Calculated properties

r²SCAN+rVV10 predicts that Co2FeSi (110)/ScAl3 (110) has a work of separation per unit area of 3.47 J/m2, a smallest cross-interface atomic separation of 2.39 Å and a Φ(film) − Φ(substrate) of 0.72 eV. r²SCAN+rVV10 predicts that MgAu (110)/AlN (10-10) (remark: this method failed a lab check: work of separation) has a work of separation per unit area of 1.57 J/m2. r²SCAN+rVV10 gives PbSe (110)/TaRuSb (110) a work of separation per unit area of 1.96 J/m2 and a smallest cross-interface atomic separation of 2.55 Å. r²SCAN+rVV10 gives Pd (111)/cubic HfO2 (111) (remark: this method failed a lab check: work of separation) a work of separation per unit area of 1.28 J/m2. r²SCAN+rVV10 predicts that a CuPd (110)/β-gallia-structured Ga2O3 (010) stack (remark: this method failed a lab check: a work of adhesion's change between two substrates) has an interface separation energy of 1.93 J/m2, a W_ad (capped at 2γ_metal) of 1.93 J/m2 and an equilibrium contact angle of 90.6 °. r²SCAN+rVV10 gives TiAl (110)/Li3TaO4 (010) (remark: this method failed a lab check: work of separation) a work of separation per unit area of 1.46 J/m2. r²SCAN+rVV10 gives ScAlO3 (100)/orthorhombic BaTiO3 (010) a work of separation per unit area of 1.65 J/m2, a smallest cross-interface atomic separation of 1.89 Å and an interface dipole of 0.555 eV. r²SCAN+rVV10 predicts that LaPb3 (100)/FeNi3 (100) has a work of separation per unit area of 2.98 J/m2, a smallest cross-interface atomic separation of 2.71 Å and a Φ(film) − Φ(substrate) of -1.42 eV.